Computed values

crystal; space group; system; functional; Seebeck coefficient α (no doping, 600 K) [uV/K]
RhSbTe; P213; temperature: 600, bands: hse06; Boltzmann transport at a constant relaxation time (r2SCAN's bands fitted to HSE06's, with spin-orbit coupling); 420